ordered Ba0.5Sr0.5Br2 in R-3m, No. 166 by r2SCAN + SOC => spin splitting of the valence band 0.00 meV, k-linear spin-splitting coefficient of the valence band 0.00 eV Å, magnitude of the conduction-band spin splitting 0.00 meV, linear spin-splitting coefficient of the conduction band 0.00 eV Å
Cd5 O6 Zn1 in C2/m, No. 12, (010) slab, 14.7 Å thick film by optPBE-vdW => vacuum work function 4.94 eV
In3AlN4 in Pm by revPBE0 => calculated direct band gap 2.119 eV
Ag2 F8 Mn1 in C2/m, No. 12 by r2SCAN+U => ⟨μ_spin(Ag)⟩ including induced moments 1 Bohr magnetons, ⟨μ_spin(Mn)⟩ including induced moments 3 Bohr magnetons
LaInO3(100) [Pnma]/BaSnO3(110) [Pm-3m] interface by r2SCAN+rVV10 => work of separation 2.89 J/m^2, minimum atom–atom separation across the interface 2.07 angstrom, interface dipole Δ -0.25 eV
Ag1 C1 Zr3 in Cmcm, No. 63 by r2SCAN meta-GGA => spectral width of the indefinite-permittivity range 0.00 eV, mean imaginary part of the interband dielectric function from 800 to 2500 nm 33
monoclinic gallia, (C_O + Ca_Ga) complex by HSE06 hybrid DFT (remark: shallow levels aren't counted) => lowest stable q -2 e
Pb3 Se2 Sn1 Te2 in R3m, No. 160 by rVV10 => calculated energy gap 0.39 eV
amorphous B–Al–Si–O (16.4 at.% B, 12.2 at.% Al, 9.5 at.% Si and 61.9 at.% O) by r2SCAN+rVV10 (remark: a learned potential made the glass; the cells have voids) => longitudinal sound velocity 5.43 km s⁻¹, shear wave speed 3.20 km s⁻¹
Ga2 Ge1 Ta5 in I4/mcm, No. 140 by r2SCAN meta-GGA => density of states at the Fermi level with spin-orbit coupling 0.61 per eV per atom
B2 Dy1 Os1 in Pnma, No. 62 by r2SCAN meta-GGA => DOS at E_F 0.37 per eV per atom
Ho4 Pd1 Zn3 in P4/mmm, No. 123 by r2SCAN, harmonic => maximum phonon wavenumber at the r2SCAN level 150 cm⁻¹, lowest phonon frequency at cell-doubling wave vectors from r2SCAN (negative values denote imaginary modes) 23 cm⁻¹, upper-to-lower edge frequency ratio of the lowest phonon band gap (r2SCAN, 1 if no gap) 1, one-dimensional root-mean-square displacement of zinc at 0 K from r2SCAN 0.0507 angstrom, average vibrational frequency of Zn (r2SCAN) 113 cm⁻¹, ⟨F⟩_Zn (r²SCAN) 53 N/m
Mn1 O2 Zn1 in I-42d, No. 122 by r2SCAN meta-GGA => ⟨μ_spin(Mn)⟩ including induced moments 4.87 Bohr magnetons
Mo2 Nb2 S10 W1 in Cm, No. 8, 2D form, 2 layers thick by r2SCAN+D3(BJ) => cleaving energy 0.51 J/m^2
Ta2 Zr1 in P-3m1, No. 164 by r2SCAN+D4 => V/N 19.4 Å3/atom
monoclinic Al<sub>2</sub>Si<sub>2</sub>O<sub>7</sub> in C2/c, Nd substituting for Al, under the most favorable growth conditions for the defect by r2SCAN with HSE06 band edges (remark: further charges may be stable) => formation energy at the VBM for charge state +1 0.80 eV, formation energy at the VBM for charge state 0 2.55 eV, formation energy at the VBM for charge state -1 8.96 eV, formation energy at the VBM for charge state -2 15.16 eV
Cs2Ag2HgAs2 in C2/m by r2SCAN+rVV10 => calculated energy gap 1.78 eV
LaTiCu2Ni2 in P-3m1 by GGA-PBEsol => ΔH_f -0.19 eV/atom
RbNaO in P4/nmm by r2SCAN meta-GGA => occupation n_4p per Rb atom 5.9, mean energy of the filled rubidium 4p states measured from the valence band edge -11.14 eV, occupation n_2p per O atom 5.4, mean energy of the filled oxygen 2p states measured from the valence band edge -0.46 eV
B1 Rb1 Se3 in P21/c, No. 14, O_Se defect, 4e (0.04, 0.69, 0.86), under optimal growth conditions for forming this defect by r2SCAN+rVV10 with HSE06 band edges (remark: further charges may be stable) => formation energy at the VBM for charge state +1 0.78 eV, formation energy at the VBM for charge state 0 0.90 eV
TiV7 in R-3m by derived from r2SCAN and from the RPA on formation and cohesion (on r2SCAN's orbitals) => formation energy difference (RPA − DFT) 0.079 eV/atom
VI2·2H2O in P-1, No. 2 by HSE06 hybrid DFT => calculated lowest direct bandgap 3.84 eV, calculated band-gap energy (incl. SOC) 3.68 eV
Ca2 Ni3 O8 in C2/m, No. 12, at a temperature of 600 K by r2SCAN+U => lattice thermal conductivity 9.1 W m⁻¹ K⁻¹, isotopically pure lattice thermal conductivity 9.2 W m⁻¹ K⁻¹, lattice thermal conductivity at a grain size of 100 nm 6.5 W m⁻¹ K⁻¹, thermal diffusivity of the lattice 2.7 mm²/s, constant-volume heat capacity 3.42 MJ/(m³ K), C_v-weighted anharmonic phonon linewidth as % of frequency 1.5
B2 Ni1 W2 in Immm, No. 71 by Eliashberg theory (on r2SCAN's linear response, with PBEsol's spin-orbit correction) => γ (r2SCAN, with SOC correction if any) 3.43 mJ/(mol K²), r2SCAN superconducting critical temperature from the anisotropic Eliashberg equations with any spin–orbit coupling (SOC) correction applied 0.0 K, r2SCAN e-ph coupling parameter λ (incl. SOC correction, if any) 0.23, isotropic Eliashberg T_c (r2SCAN, SOC-corrected where applicable) 0.0 K, product λ⟨ω²⟩ of EPC constant and mean square phonon frequency 320.9 meV², Allen-Dynes logarithmic average frequency ω_ln (r2SCAN, any SOC correction included) 26.1 meV